Calculations on orthorhombic copper zinc tin sulfide (Cu<sub>2</sub>ZnSnS<sub>4</sub>) [Aem2] with SevenNet-l3i5 (machine-learned potential) yield a unit cell volume of 661.2 Å³, a number of atoms in the cell of 32 and a volume per atom of 20.66 Å³.

Calculations on Cs2AgCuO4 [Amm2] with HSE06 yield a unit cell volume (16 atoms) of 374.7 Å³.